Calculated properties

PbTiScNaO6 (R3, #146) | HSE06 hybrid DFT (remark: doubtful: it includes the strain energy of another functional's geometry) | E_mix (ref. NaScPb2O6 and NaScTi2O6, both R3): 3.499 meV atom⁻¹